{"compound": "Rh(001)/YF3(001) stack", "method": "r²SCAN+rVV10", "spacing [Å]": 2.09}